Calculated properties

Q: What does r²SCAN give for In4GaN2As3 [Cm]?
A: The conventional cell volume (Z = 2) is 425.1 Å³.

Q: What does RPBE give for MoGe$_2$ [Pnma]?
A: The conventional cell volume is 195.2 Å³ and the number of formula units Z is 4.

Task: estimate the PET-OMat-S (machine-learned potential) result for In$_3$Ga$_2$Al$_2$P$_7$ [R3m].
Answer: conventional cell volume (hexagonal axes, Z = 3) 972.7 Å³

Q: What does r2SCAN+rVV10 give for LaAs$_2$O$_4$I [Amm2]?
A: The conventional cell volume (16 atoms) is 303.5 Å³ and the volume per atom is 18.97 Å³.